DFT results

| Formula | Symmetry | Functional | Result |
|---|---|---|---|
| La2O2(SO4) | C2/c | rVV10 | unit cell volume (36 atoms) 505.1 Å³; volume per atom 14.03 Å³ |
| Ni4Sr3Si4 | Immm | r²SCAN | unit cell volume 414.3 Å³; number of formula units Z 2 |
| InGaB2As4 | Cm | PBEsol | unit cell volume 300.3 Å³; number of formula units Z 2 |
| barium stannate (BaSnO3) | P21/m | HSE06 | unit cell volume 211.9 Å³; number of formula units Z 2; volume per atom 21.19 Å³ |
| cubic strontium fluoride | Fm-3m | PBEsol | unit cell volume 191.9 Å³; number of formula units Z 4 |
| Hf2ZrAl3 | Cmmm | OFR2 | unit cell volume 221.9 Å³; number of formula units Z 2 |
| Sr3As2 | Immm | CHGNet 0.3.0 (machine-learned potential) | unit cell volume (10 atoms) 395.2 Å³ |
| AgTiZr4 | P4/mmm | PBEsol | unit cell volume (Z = 1) 121.9 Å³ |
| AlB2-type calcium diboride | - | r²SCAN | unit cell volume (3 atoms) 36.54 Å³ |
| Ti3NiO6 | R3 | CHGNet 0.3.0 (machine-learned potential) | unit cell volume (hexagonal axes) 314.4 Å³; number of atoms in the cell 30; volume per atom 10.48 Å³ |
| Cu2CoO4 | Fd-3m | HSEsol | unit cell volume 543.2 Å³; number of atoms in the cell 56 |
| cubic silicon diphosphide | - | r2SCAN+D3(BJ)-ATM+SOC | unit cell volume 185.2 Å³; number of formula units Z 4; volume per atom 15.44 Å³ |
| BiCo3La3 | P63/m | PBEsol | unit cell volume 331.2 Å³; number of atoms in the cell 14 |
| AcSrAsTe | R3m | r²SCAN | unit cell volume (hexagonal axes) 427.2 Å³; number of atoms in the cell 12 |
| Ti6Hf2ScN11 | C2/m | r²SCAN | unit cell volume (Z = 2) 411.6 Å³ |
| LiC2O2 | C2/m | rev-vdW-DF2 | unit cell volume 221.0 Å³; number of atoms in the cell 20; volume per atom 11.05 Å³ |
| ZnBeSi2N4 | Pc | r²SCAN | unit cell volume (16 atoms) 148.8 Å³; volume per atom 9.300 Å³ |
| CdPd7 | Fm-3m | GFN1-xTB (tight binding) | unit cell volume (32 atoms) 510.2 Å³ |
| ZnCdS2 | P-4m2 | SevenNet-0 (machine-learned potential) | unit cell volume 92.39 Å³; number of atoms in the cell 4 |
| TaRbCs2O8 | I-42m | SevenNet-0 (machine-learned potential) | unit cell volume (24 atoms) 464.7 Å³ |
| FeB-type titanium monoboride | - | PET-OMat-S (machine-learned potential) | unit cell volume 85.46 Å³; number of atoms in the cell 8; volume per atom 10.68 Å³ |
| Hf2PdO5 | P2/m | r²SCAN | unit cell volume 201.8 Å³; number of formula units Z 2; volume per atom 12.61 Å³ |
| CuAg3Se2 | R-3m | PET-OMAD-S (machine-learned potential) | unit cell volume (hexagonal axes, 18 atoms) 485.5 Å³ |
| Ga4CdP4Te | R3m | r²SCAN | unit cell volume (hexagonal axes) 677.9 Å³; number of formula units Z 3 |
| zirconium triselenide (ZrSe3) | P21/m | r2SCAN+D3(BJ) | unit cell volume 191.6 Å³; number of formula units Z 2; volume per atom 23.95 Å³ |
| YLaAl4 | F-43m | r²SCAN | unit cell volume 512.5 Å³; number of formula units Z 4 |
| Be2Hg2SSe3 | P3m1 | PBEsol | unit cell volume (8 atoms) 172.8 Å³ |
| Al6PtPd2 | I4/mcm | r²SCAN | unit cell volume 574.9 Å³; number of formula units Z 4; volume per atom 15.97 Å³ |
| B5NAs4 | R3m | r2SCAN-L | unit cell volume (hexagonal axes, 30 atoms) 369.9 Å³; volume per atom 12.33 Å³ |
| WTaSSe3 | P3m1 | PBE+D3(BJ) | unit cell volume 119.7 Å³; number of formula units Z 1 |
| Mg2RbCsBr6 | P-6m2 | PBE | unit cell volume 341.8 Å³; number of formula units Z 1; volume per atom 34.18 Å³ |
| SnPuInBr6 | P-31c | r2SCAN+rVV10 | unit cell volume (Z = 2) 664.2 Å³ |